Calculated properties

DFT (r2SCAN) predicts that Au₆Ga₂Ge (C2/m) has an imaginary part of the interband dielectric function at 3 eV of 7.8 and an imaginary part of the interband dielectric function at 5 eV of 5.2.
DFT (r2SCAN) predicts that Ca₇Mg (Fm-3m) has an imaginary part of the interband dielectric function at 3 eV of 1.8 and an imaginary part of the interband dielectric function at 5 eV of 3.1.
DFT (r2SCAN) gives La₅B₂N₆ (C2/m) an imaginary part of the interband dielectric function at 3 eV of 4.1 and an imaginary part of the interband dielectric function at 5 eV of 6.1.
DFT (r2SCAN) predicts that LaRuIn2 (Cmcm) has an imaginary part of the interband dielectric function at 0.5 eV of 18, an imaginary part of the interband dielectric function at 0.75 eV of 25, an imaginary part of the interband dielectric function at 1 eV of 24, an imaginary part of the interband dielectric function at 1.25 eV of 21, an imaginary part of the interband dielectric function at 1.5 eV of 15 and an imaginary part of the interband dielectric function at 2 eV of 19.
DFT (r2SCAN) gives Y₃Ni₆Sn₅ (Immm) an imaginary part of the interband dielectric function at 0.5 eV of 56, an imaginary part of the interband dielectric function at 0.75 eV of 41, an imaginary part of the interband dielectric function at 1 eV of 32, an imaginary part of the interband dielectric function at 1.25 eV of 26, an imaginary part of the interband dielectric function at 1.5 eV of 18 and an imaginary part of the interband dielectric function at 2 eV of 13.
DFT (r2SCAN) predicts that Rh₂Pd (P-3m1) has an imaginary part of the interband dielectric function at 3 eV of 15 and an imaginary part of the interband dielectric function at 5 eV of 3.8.
DFT (r2SCAN) predicts that Ce₂Ni₇P₄ (Pmn2₁) has an imaginary part of the interband dielectric function at 0.5 eV of 68, an imaginary part of the interband dielectric function at 0.75 eV of 41, an imaginary part of the interband dielectric function at 1 eV of 32, an imaginary part of the interband dielectric function at 1.25 eV of 28, an imaginary part of the interband dielectric function at 1.5 eV of 25 and an imaginary part of the interband dielectric function at 2 eV of 18.
DFT (r2SCAN) predicts that Y2AgHg (Fm-3m) has an imaginary part of the interband dielectric function at 3 eV of 9.3 and an imaginary part of the interband dielectric function at 5 eV of 4.3.